CrMn₂Si₆ in C222
functional: DFT-r2SCAN
energy above the ground-state hull: 82 meV per atom
cohesive energy (E_coh): 4.38 eV atom⁻¹
density ρ: 5.26 g/cm3

Ba3Si2As4 in C2/c
functional: r2SCAN+rVV10
energy above the ground-state hull: 0.0 meV per atom
cohesive energy (E_coh): 4.17 eV atom⁻¹
density ρ: 4.69 g/cm3